First-principles data

Within r²SCAN+D3(BJ), CH7N7O4 (Pc) is found to have a shortest distance from H to its first shell of neighbours of 1.008 Å and a longest distance from H to its first shell of neighbours of 1.018 Å.